{"compound": "HfGa2F8", "space_group": "C2/m", "method": "hybrid DFT (HSE06)", "cell volume (Z = 2) [Å³]": 316.6}